{"compound": "Y3BS2", "space_group": "Fddd, no. 70", "method": "DFT (r2SCAN)", "⟨q_Bader⟩(Y) [e]": 1.79, "⟨q_Bader⟩(B) [e]": -2.33, "⟨q_Bader⟩(S) [e]": -1.52}
{"compound": "AuPt4", "space_group": "R-3m, no. 166", "method": "DFT (r2SCAN)", "mean Pt Bader volume [Å³]": 15.6, "mean Au Bader volume [Å³]": 15.9}
{"compound": "Nb3Au2/AlAs(110) stack", "method": "r2SCAN with HSE06 band edges", "remark": "this method failed its lab check", "n-type Schottky barrier height [eV]": 1.00, "p-type Schottky barrier height [eV]": 0.99}
{"compound": "HfSrAs2", "space_group": "R-3m, no. 166", "method": "DFT (r2SCAN)", "remark": "metallic, and in good metals electrons carry most of the heat", "Pugh's ratio B/G": 1.47, "longitudinal sound velocity [km s⁻¹]": 4.50, "transverse wave speed cT [km s⁻¹]": 2.69, "average sound velocity [km s⁻¹]": 2.98, "TD [K]": 304, "glass limit of κ_lat [W m-1 K-1]": 0.65}
{"compound": "C4H10NO5P", "space_group": "P-1, no. 2", "method": "r2SCAN+rVV10 shifted to the HSE06 gap", "refractive index in the long-wavelength limit": 1.56, "ion-clamped dielectric constant": 2.42, "refractive index at 589 nm": 1.57, "long-wavelength Δn": 0.093, "birefringence Δn at 589 nm": 0.098, "Abbe value": 72}
{"compound": "Ac2SbH3", "space_group": "C2/m", "method": "DFT (r2SCAN)", "Ac 6d orbital occupancy per atom": 1.9, "Ac 5f orbital occupancy per atom": 0.4, "occupied Ac 5f band center relative to the valence band maximum [eV]": -2.22, "Sb 5s orbital occupancy per atom": 1.5, "occupied Sb 5s band center relative to the valence band maximum [eV]": -8.05, "Sb 5p orbital occupancy per atom": 3.7}
{"compound": "Cs2PdH4", "space_group": "P42/mnm", "system": "+1.2% uniaxial strain along [001]", "method": "HSE06+BSE", "lowest dipole-allowed exciton energy [eV]": 3.057}
{"compound": "Cd2ZnO3", "space_group": "Imm2", "system": "holes", "method": "HSE06 + SOC", "highest power factor normalised by the relaxation time at 300 K [×10¹⁰ W/(m K² s)]": 20, "highest power factor normalised by the relaxation time at 600 K [×10¹⁰ W/(m K² s)]": 52, "highest power factor normalised by the relaxation time at 900 K [×10¹⁰ W/(m K² s)]": 80}
{"compound": "3C-carborundum", "system": "Er-for-C substitution, in the growth that favours it most", "method": "r2SCAN with HSE06 band edges", "remark": "further charges may be stable", "formation energy (charge +3, Fermi level at VBM) [eV]": 6.60, "formation energy (charge +2, Fermi level at VBM) [eV]": 7.69, "formation energy (charge +1, Fermi level at VBM) [eV]": 9.47, "formation energy (charge 0, Fermi level at VBM) [eV]": 11.36, "formation energy (charge -1, Fermi level at VBM) [eV]": 14.23}
{"compound": "Co2RuAl", "space_group": "Fm-3m", "system": "start: r²SCAN", "method": "G0W0@r2SCAN", "excited-electron lifetime at 2 eV from one-shot GW [fs]": 6.1, "single-shot GW inelastic MFP of excited electrons at 2 eV [nm]": 4.6, "quasihole lifetime at 2 eV from one-shot GW [fs]": 8.7, "G0W0 hole inelastic mean free path at 2 eV [nm]": 1.6, "single-shot GW inelastic MFP of excited electrons at 5 eV [nm]": 1.4, "majority-to-minority spin ratio of the inelastic mean free path of 2 eV electrons in the G₀W₀ approximation": 5.4}
{"compound": "AlZn3Zr12", "space_group": "P4/mmm, no. 123", "method": "DFT (r2SCAN)", "ε″ (interband, 3 eV)": 15, "ε″ (interband, 5 eV)": 6.2}
{"compound": "CeRb2TeO6", "space_group": "Fm-3m, no. 225", "method": "r2SCAN + SOC", "valence-band split-off energy [eV]": 0.018, "energy separation of the spin-split valence bands [meV]": 0.00, "valence-band spin-splitting constant [eV Å]": 0.00, "conduction-electron spin splitting [meV]": 0.00, "coefficient α of the linear-in-k spin splitting in the conduction band [eV Å]": 0.00}
{"compound": "Ta3AsP6O24", "space_group": "R3, no. 146", "method": "DFT (r2SCAN)", "dominant Raman mode frequency [1/cm]": 1259, "integrated intensity of the strongest Raman line as a percentage of the total": 24, "scattering efficiency of the most intense Raman band [×10⁻⁹ per cm per sr]": 250, "total Raman efficiency S_tot [×10⁻⁹ per cm per sr]": 1000, "average ion-clamped dielectric constant": 3.24}
{"compound": "Bi2Ca2Sr2S", "space_group": "I4/mmm, no. 139", "system": "-1.5% uniaxial strain along [001]", "method": "PET-MAD-S 1.6 (machine-learned potential)", "lowest q = 0 optical phonon frequency ν_opt (minus sign if imaginary) [1/cm]": 48.74}
{"compound": "Zn5Cu2Sr5", "space_group": "C2/m, no. 12", "method": "DFT (r2SCAN)", "Vzz at the Cu nucleus [×10²¹ V/m²]": 3.58, "EFG asymmetry (Cu)": 0.12, "magnitude of the Cu quadrupole coupling constant [MHz]": 19.1, "highest NQR transition frequency for Cu [MHz]": 9.55}
{"compound": "LaPN2", "space_group": "C2/c", "method": "DFT (r2SCAN)", "linear pressure coefficient of Eg [meV/GPa]": -33.3, "calculated derivative of the band gap with respect to ln V [eV]": 2.62, "calculated volume deformation potential of the minimum direct band gap [eV]": 0.64, "bulk modulus of elasticity [GPa]": 78.6}